{"compound": "ZrNiGe", "space_group": "P2_1/m, monoclinic", "method": "r2SCAN", "convex hull distance ΔE_hull [meV/atom]": 42, "cohesive energy (E_coh) [eV atom⁻¹]": 5.55, "N(E_F) [per eV per atom]": 0.29, "band-structure Sommerfeld coefficient γ_band [mJ/(mol K²)]": 2.04, "crystallographic density D_x [g cm⁻³]": 7.94}
{"compound": "Pd2SnSi", "space_group": "P21/m", "method": "r2SCAN", "convex hull distance ΔE_hull [meV/atom]": 33, "cohesive energy (E_coh) [eV atom⁻¹]": 4.51, "N(E_F) [per eV per atom]": 0.30, "band-structure Sommerfeld coefficient γ_band [mJ/(mol K²)]": 2.80, "crystallographic density D_x [g cm⁻³]": 8.60, "formation energy with SOC [eV atom⁻¹]": -0.475}
{"compound": "YPd2Ga2", "space_group": "I4/mmm, tetragonal", "method": "r2SCAN", "convex hull distance ΔE_hull [meV/atom]": 97, "cohesive energy (E_coh) [eV atom⁻¹]": 4.36, "N(E_F) [per eV per atom]": 0.56, "band-structure Sommerfeld coefficient γ_band [mJ/(mol K²)]": 6.65, "crystallographic density D_x [g cm⁻³]": 7.88}
{"compound": "CaAg2Si2", "space_group": "P4/nmm, tetragonal", "method": "r2SCAN", "convex hull distance ΔE_hull [meV/atom]": 157, "cohesive energy (E_coh) [eV atom⁻¹]": 3.58, "N(E_F) [per eV per atom]": 0.36, "band-structure Sommerfeld coefficient γ_band [mJ/(mol K²)]": 4.30, "crystallographic density D_x [g cm⁻³]": 5.37}
{"compound": "Hf2FeAl3", "space_group": "R-3m, rhombohedral", "method": "r2SCAN", "convex hull distance ΔE_hull [meV/atom]": 7, "cohesive energy (E_coh) [eV atom⁻¹]": 5.15, "N(E_F) [per eV per atom]": 0.65, "band-structure Sommerfeld coefficient γ_band [mJ/(mol K²)]": 9.18, "crystallographic density D_x [g cm⁻³]": 8.30, "formation energy with SOC [eV atom⁻¹]": -0.461}
{"compound": "BaPd3Pt2", "space_group": "P6/mmm, hexagonal", "method": "r2SCAN", "convex hull distance ΔE_hull [meV/atom]": 78, "cohesive energy (E_coh) [eV atom⁻¹]": 4.69, "N(E_F) [per eV per atom]": 0.80, "band-structure Sommerfeld coefficient γ_band [mJ/(mol K²)]": 11.28, "crystallographic density D_x [g cm⁻³]": 12.01, "formation energy with SOC [eV atom⁻¹]": -0.389}
{"compound": "CuNiS2", "space_group": "I-42d, tetragonal", "method": "r2SCAN", "convex hull distance ΔE_hull [meV/atom]": 29, "cohesive energy (E_coh) [eV atom⁻¹]": 3.98, "N(E_F) [per eV per atom]": 0.62, "band-structure Sommerfeld coefficient γ_band [mJ/(mol K²)]": 5.84, "crystallographic density D_x [g cm⁻³]": 4.58}
{"compound": "LaCo3Ge2", "space_group": "P6_3/mmc, hexagonal", "method": "r2SCAN", "convex hull distance ΔE_hull [meV/atom]": 65, "cohesive energy (E_coh) [eV atom⁻¹]": 4.69, "N(E_F) [per eV per atom]": 0.91, "band-structure Sommerfeld coefficient γ_band [mJ/(mol K²)]": 12.90, "crystallographic density D_x [g cm⁻³]": 7.68}
{"compound": "MnCo2", "space_group": "Fd-3m", "method": "r2SCAN", "convex hull distance ΔE_hull [meV/atom]": 66, "cohesive energy (E_coh) [eV atom⁻¹]": 4.31, "N(E_F) [per eV per atom]": 0.82, "band-structure Sommerfeld coefficient γ_band [mJ/(mol K²)]": 5.82, "crystallographic density D_x [g cm⁻³]": 7.80}
{"compound": "ScZrInAl", "space_group": "P4mm, tetragonal", "method": "r2SCAN", "convex hull distance ΔE_hull [meV/atom]": 67, "cohesive energy (E_coh) [eV atom⁻¹]": 4.41, "N(E_F) [per eV per atom]": 0.70, "band-structure Sommerfeld coefficient γ_band [mJ/(mol K²)]": 6.56, "crystallographic density D_x [g cm⁻³]": 5.59}
{"compound": "GdY2Rh2PdTl3", "space_group": "Amm2, orthorhombic", "method": "r2SCAN", "convex hull distance ΔE_hull [meV/atom]": 0.0, "cohesive energy (E_coh) [eV atom⁻¹]": 4.38, "N(E_F) [per eV per atom]": 0.59, "band-structure Sommerfeld coefficient γ_band [mJ/(mol K²)]": 12.60, "crystallographic density D_x [g cm⁻³]": 10.65, "formation energy with SOC [eV atom⁻¹]": -0.686}
{"compound": "Sc6AsS5", "space_group": "C2/m, monoclinic", "method": "r2SCAN", "convex hull distance ΔE_hull [meV/atom]": 12, "cohesive energy (E_coh) [eV atom⁻¹]": 5.51, "N(E_F) [per eV per atom]": 0.50, "band-structure Sommerfeld coefficient γ_band [mJ/(mol K²)]": 14.0, "crystallographic density D_x [g cm⁻³]": 3.85}
{"compound": "CaCr2P2", "space_group": "I4/mmm, tetragonal", "method": "r2SCAN", "convex hull distance ΔE_hull [meV/atom]": 0.0, "cohesive energy (E_coh) [eV atom⁻¹]": 3.94, "N(E_F) [per eV per atom]": 0.43, "band-structure Sommerfeld coefficient γ_band [mJ/(mol K²)]": 5.10, "crystallographic density D_x [g cm⁻³]": 3.95}
{"compound": "GdMgPt", "space_group": "P-62m", "method": "r2SCAN", "convex hull distance ΔE_hull [meV/atom]": 0.0, "cohesive energy (E_coh) [eV atom⁻¹]": 4.77, "N(E_F) [per eV per atom]": 0.61, "band-structure Sommerfeld coefficient γ_band [mJ/(mol K²)]": 4.29, "crystallographic density D_x [g cm⁻³]": 9.66, "formation energy with SOC [eV atom⁻¹]": -0.950}
{"compound": "La10GaSi5", "space_group": "C2, monoclinic", "method": "r2SCAN", "convex hull distance ΔE_hull [meV/atom]": 0.0, "cohesive energy (E_coh) [eV atom⁻¹]": 4.75, "N(E_F) [per eV per atom]": 0.78, "band-structure Sommerfeld coefficient γ_band [mJ/(mol K²)]": 29.4, "crystallographic density D_x [g cm⁻³]": 5.78}
{"compound": "Sc4ZrIr5", "space_group": "P4/mmm, tetragonal", "method": "r2SCAN", "convex hull distance ΔE_hull [meV/atom]": 22, "cohesive energy (E_coh) [eV atom⁻¹]": 6.81, "N(E_F) [per eV per atom]": 0.34, "band-structure Sommerfeld coefficient γ_band [mJ/(mol K²)]": 8.1, "crystallographic density D_x [g cm⁻³]": 12.14, "formation energy with SOC [eV atom⁻¹]": -1.051}
{"compound": "FeRh2Cu", "space_group": "P4/mmm, tetragonal", "method": "r2SCAN", "convex hull distance ΔE_hull [meV/atom]": 44, "cohesive energy (E_coh) [eV atom⁻¹]": 4.95, "N(E_F) [per eV per atom]": 0.73, "band-structure Sommerfeld coefficient γ_band [mJ/(mol K²)]": 6.92, "crystallographic density D_x [g cm⁻³]": 10.35}
{"compound": "ScTiPd6", "space_group": "P4/mmm, tetragonal", "method": "r2SCAN", "convex hull distance ΔE_hull [meV/atom]": 0.0, "cohesive energy (E_coh) [eV atom⁻¹]": 4.94, "N(E_F) [per eV per atom]": 0.37, "band-structure Sommerfeld coefficient γ_band [mJ/(mol K²)]": 6.88, "crystallographic density D_x [g cm⁻³]": 9.98}
{"compound": "Sc2CoNi", "space_group": "P4/mmm", "method": "r2SCAN", "convex hull distance ΔE_hull [meV/atom]": 0.0, "cohesive energy (E_coh) [eV atom⁻¹]": 4.76, "N(E_F) [per eV per atom]": 0.43, "band-structure Sommerfeld coefficient γ_band [mJ/(mol K²)]": 4.08, "crystallographic density D_x [g cm⁻³]": 5.53}
{"compound": "LaHfNi2Al4", "space_group": "Amm2", "method": "r2SCAN", "convex hull distance ΔE_hull [meV/atom]": 112, "cohesive energy (E_coh) [eV atom⁻¹]": 4.77, "N(E_F) [per eV per atom]": 0.40, "band-structure Sommerfeld coefficient γ_band [mJ/(mol K²)]": 7.60, "crystallographic density D_x [g cm⁻³]": 6.50, "formation energy with SOC [eV atom⁻¹]": -0.525}
{"compound": "TaCo3Ga2", "space_group": "P-3m1, trigonal", "method": "r2SCAN", "convex hull distance ΔE_hull [meV/atom]": 34, "cohesive energy (E_coh) [eV atom⁻¹]": 4.91, "N(E_F) [per eV per atom]": 0.22, "band-structure Sommerfeld coefficient γ_band [mJ/(mol K²)]": 3.06, "crystallographic density D_x [g cm⁻³]": 11, "formation energy with SOC [eV atom⁻¹]": -0.277}
{"compound": "ThRu2B2", "space_group": "Fddd", "method": "r2SCAN", "convex hull distance ΔE_hull [meV/atom]": 0.0, "cohesive energy (E_coh) [eV atom⁻¹]": 6.82, "N(E_F) [per eV per atom]": 0.28, "band-structure Sommerfeld coefficient γ_band [mJ/(mol K²)]": 3.30, "crystallographic density D_x [g cm⁻³]": 10.19, "formation energy with SOC [eV atom⁻¹]": -0.643}
{"compound": "Sc2RuCu", "space_group": "P4/mmm", "method": "r2SCAN", "convex hull distance ΔE_hull [meV/atom]": 0.0, "cohesive energy (E_coh) [eV atom⁻¹]": 5.05, "N(E_F) [per eV per atom]": 0.60, "band-structure Sommerfeld coefficient γ_band [mJ/(mol K²)]": 5.68, "crystallographic density D_x [g cm⁻³]": 6.32}
{"compound": "Y2Zr3Ga4", "space_group": "P21/c", "method": "r2SCAN", "convex hull distance ΔE_hull [meV/atom]": 6, "cohesive energy (E_coh) [eV atom⁻¹]": 4.75, "N(E_F) [per eV per atom]": 0.55, "band-structure Sommerfeld coefficient γ_band [mJ/(mol K²)]": 11.61, "crystallographic density D_x [g cm⁻³]": 6.20}
{"compound": "ZrCoCuSi2", "space_group": "I-4m2, tetragonal", "method": "r2SCAN", "convex hull distance ΔE_hull [meV/atom]": 21, "cohesive energy (E_coh) [eV atom⁻¹]": 5.33, "N(E_F) [per eV per atom]": 0.29, "band-structure Sommerfeld coefficient γ_band [mJ/(mol K²)]": 3.35, "crystallographic density D_x [g cm⁻³]": 6.48}
{"compound": "YCo5P3", "space_group": "Cmcm, orthorhombic", "method": "r2SCAN", "convex hull distance ΔE_hull [meV/atom]": 70, "cohesive energy (E_coh) [eV atom⁻¹]": 4.91, "N(E_F) [per eV per atom]": 0.38, "band-structure Sommerfeld coefficient γ_band [mJ/(mol K²)]": 8.19, "crystallographic density D_x [g cm⁻³]": 6.99}
{"compound": "ScNiRhSi3", "space_group": "I4/mmm, tetragonal", "method": "r2SCAN", "convex hull distance ΔE_hull [meV/atom]": 11, "cohesive energy (E_coh) [eV atom⁻¹]": 5.48, "N(E_F) [per eV per atom]": 0.34, "band-structure Sommerfeld coefficient γ_band [mJ/(mol K²)]": 4.74, "crystallographic density D_x [g cm⁻³]": 5.42}
{"compound": "Y2PdZn", "space_group": "P21/m", "method": "r2SCAN", "convex hull distance ΔE_hull [meV/atom]": 18, "cohesive energy (E_coh) [eV atom⁻¹]": 4.09, "N(E_F) [per eV per atom]": 0.77, "band-structure Sommerfeld coefficient γ_band [mJ/(mol K²)]": 7.28, "crystallographic density D_x [g cm⁻³]": 6.36}
{"compound": "Ca2Co5Ge4", "space_group": "Fmmm, orthorhombic", "method": "r2SCAN", "convex hull distance ΔE_hull [meV/atom]": 125, "cohesive energy (E_coh) [eV atom⁻¹]": 4.17, "N(E_F) [per eV per atom]": 0.33, "band-structure Sommerfeld coefficient γ_band [mJ/(mol K²)]": 8.7, "crystallographic density D_x [g cm⁻³]": 6.28}
{"compound": "CaLaSi2", "space_group": "Pmc2_1, orthorhombic", "method": "r2SCAN", "convex hull distance ΔE_hull [meV/atom]": 37, "cohesive energy (E_coh) [eV atom⁻¹]": 4.53, "N(E_F) [per eV per atom]": 0.58, "band-structure Sommerfeld coefficient γ_band [mJ/(mol K²)]": 5.48, "crystallographic density D_x [g cm⁻³]": 3.94}
{"compound": "Y2Pd5Ga3", "space_group": "Cmc2_1, orthorhombic", "method": "r2SCAN", "convex hull distance ΔE_hull [meV/atom]": 37, "cohesive energy (E_coh) [eV atom⁻¹]": 4.57, "N(E_F) [per eV per atom]": 0.40, "band-structure Sommerfeld coefficient γ_band [mJ/(mol K²)]": 9.5, "crystallographic density D_x [g cm⁻³]": 8.77}
{"compound": "Ce5ON4", "space_group": "Immm", "method": "r2SCAN", "convex hull distance ΔE_hull [meV/atom]": 4, "cohesive energy (E_coh) [eV atom⁻¹]": 6.19, "N(E_F) [per eV per atom]": 0.65, "band-structure Sommerfeld coefficient γ_band [mJ/(mol K²)]": 15.3, "crystallographic density D_x [g cm⁻³]": 7.84}